Computed values

Co6NiTi (Fm-3m) by PBEsol+DMFT -> γel 89.20 mJ/(mol K²)
PdSi (F-43m) by PBEsol+DMFT -> γel 2.042 mJ/(mol K²)
CrGe (P213), (001) plane strained biaxially by +1.5% by PBEsol+DMFT -> γel 22.88 mJ/(mol K²)
MoTiCN (P-3m1) by PBEsol+DMFT -> γel 12.008 mJ/(mol K²)
OsV (Pm-3m) by PBEsol+DMFT -> γel 8.552 mJ/(mol K²)
RuB (P-6m2) by PBEsol+DMFT -> γel 1.382 mJ/(mol K²)
CoIrHfSc (F-43m) by PBEsol+DMFT -> γel 15.568 mJ/(mol K²)
CrB2 (R-3m), (11-20) surface, 4.3 Å film by PBEsol+DMFT -> γel 6.261 mJ/(mol K²)